First-principles data

Q: What does optB86b-vdW give for cesium strontium bromide (CsSrBr$_3$) in Cmcm?
A: The magnetic moment per formula unit is 0.00 μB.

Q: What does r2SCAN+rVV10 give for Nb$_3$MoSe$_8$ in R3m?
A: The magnetic moment per formula unit is 0.00 μB.